First-principles data

Formula	Symmetry	Functional	Result
MgCoP2O7	C2	r²SCAN+U	effective mass of holes at 28° to the bc-plane normal 9.2 m_0; hole eff. mass (b direction) 15 m_0; effective hole mass along a direction tilted 28° from the c axis 20 m_0
Ti5FeSb2	I4/mcm	r2SCAN	bulk modulus K 123 GPa